First-principles data

We ran GGA-PBEsol on Mn₄S₃Se in P3m1 (remark: other calculations of this phase find no net moment) and found that its net magnetisation is 19.60 μB per formula unit.
We ran r²SCAN on CdCsF₆Sr in Imma and found that its net magnetisation is 0.00 μB per formula unit.
We ran r²SCAN on L12 Al₃Pu and found that its net magnetisation is 0.00 μB per formula unit.
When Gd₂GeNi₂Si₅ in Amm2 is calculated with HSE03 (remark: another spin order may be lower), the net magnetisation is 14.09 μB per formula unit.
When Sc4NiAu3Pb4 in I-42m is calculated with r²SCAN, the net magnetisation is 0.00 μB per formula unit.
We ran HSE on PbO (lead(II) oxide) in Pbcm and found that its net magnetisation is 0.00 μB per formula unit.
When LaB3N in I4/mmm is calculated with r²SCAN, the net magnetisation is 0.00 μB per formula unit.
When MnNbZr in Imma is calculated with r²SCAN+rVV10 (remark: other calculations of this phase find no net moment), the net magnetisation is 0.90 μB per formula unit.
When Ca2Co3Ag in R-3m is calculated with DFT-LDA (remark: another spin order may be lower), the net magnetisation is 3.16 μB per formula unit.
When F₇LiO₃V₃ in P1 is calculated with r²SCAN+U, the net magnetisation is 1.00 μB per formula unit.
When rock-salt lanthanum antimonide is calculated with r²SCAN+rVV10, the net magnetisation is 0.00 μB per formula unit.
When Y3AlSb4 in R3m is calculated with r²SCAN+rVV10, the net magnetisation is 0.00 μB per formula unit.
We ran r²SCAN+U on La4Co3MnO12 in P-1 and found that its net magnetisation is 10.0 μB per formula unit.
We ran GGA-PBEsol on BaPtP in P-6m2 and found that its net magnetisation is 0.00 μB per formula unit.
We ran revTPSS on NTi₂Zn in P3̄m1 (remark: the magnetic order is undecided) and found that its net magnetisation is 0.26 μB per formula unit.
We ran r²SCAN+rVV10 on Mg3O2(OH)2 in P-3m1 and found that its net magnetisation is 0.00 μB per formula unit.
We ran HSE on Ca2CoNi3 in C2/m (remark: another spin order may be lower) and found that its net magnetisation is 0.53 μB per formula unit.
When Co2AgNi in P4/mmm is calculated with DFT-LDA (remark: another spin order may be lower), the net magnetisation is 3.88 μB per formula unit.
When Ca2AgGa in Fm-3m is calculated with GGA-PBE, the net magnetisation is 0.00 μB per formula unit.
When Ni2TiIn in Fm-3m is calculated with vdW-DF2, the net magnetisation is 0.00 μB per formula unit.
When Ag₆Cu₂Si₂Zn₃ in I4̄3m is calculated with r²SCAN, the net magnetisation is 0.00 μB per formula unit.
When Co₅Fe₇NiPd in P4mm is calculated with r²SCAN (remark: another spin order may be lower), the net magnetisation is 30.60 μB per formula unit.
We ran DFT-LDA on CoNi₂Ru in F4̄3m (remark: another spin order may be lower) and found that its net magnetisation is 3.29 μB per formula unit.
When NpO₄Pu in R3̄m is calculated with r²SCAN+U, the net magnetisation is 7.00 μB per formula unit.